Simulation summary

r2SCAN+rVV10 run on CdInSbSe (R3m, no. 160) finished: average phonon frequency of the Cd atoms = 90 cm⁻¹, average phonon frequency of the In atoms = 122 cm⁻¹, average phonon frequency of the Sb atoms = 125 cm⁻¹, average phonon frequency of the Se atoms = 135 cm⁻¹
r2SCAN run on Sc3AsTe2 (C2/m) finished: H adsorption energy (r2SCAN) = 0.04 eV, Cl adsorption energy (r2SCAN) = -2.12 eV, difference in adsorption energies (H minus Cl) at the r²SCAN level = 2.16 eV
r2SCAN+rVV10 run on AsH2MnO5 (C2/c, no. 15), neutral oxygen-site vacancy (V(O)) (next to 1 As and 1 Mn), pure-element reservoirs, 36-atom supercell (remark: not the ground state) finished: energy of formation = 2.74 eV
r2SCAN run on AuCaSe3Y (P2_1/m, no. 11) finished: Vzz at the Ca nucleus = 1.39 ×10²¹ V/m², asymmetry parameter of the electric field gradient at Ca = 0.66, Ca quadrupolar coupling constant CQ (absolute value) = 1.37 MHz, max. NQR freq. (Ca) = 0.280 MHz, Vzz at the Y nucleus = 1.18 ×10²¹ V/m², asymmetry parameter of the electric field gradient at Y = 0.11
r2SCAN run on NbPt6Sn (P4/mmm) finished: resistivity–mean free path product along the worst axis = 19.4 ×10⁻¹⁶ Ω m²
r2SCAN+U and HSE06 run on Ni2O7S (Pmn2_1, no. 31) finished: maximum longitudinal piezoelectric modulus e = 0.76 C m⁻², longitudinal piezoelectric d constant maximised over direction = 17.1 pC/N, max. shear d coefficient = 40.7 pC/N, magnitude of dh = 2.0 pC/N, maximum longitudinal piezoelectric voltage coefficient = 190 mV m/N, maximum thickness-mode electromechanical coupling coefficient k_t² = 5.3 %
r2SCAN+rVV10 run on Mn6SiPo4 (I4/mmm) finished: net magnetization = 0.00 μB/atom
r2SCAN run on rynersonite (CaO6Ta2), T = 300 K finished: median vg of heat-carrying phonons along the κ_max direction = 3.2 km s⁻¹, median phonon lifetime (heat-carrying modes, κ_max direction) = 5.9 ps